rSCAN run on Y2MgO4 (Fd-3m) (remark: doubtful: it includes the strain energy of another functional's geometry) finished: heat of formation = -3.5 eV per atom
r2SCAN+rVV10 run on AuLaSb2 (I4/mmm) finished: heat of formation = -0.9 eV per atom